BLYP gives kyawthuite (BiSbO4) [C2/c] a volume of the conventional unit cell (Z = 4) of 350.4 Å³.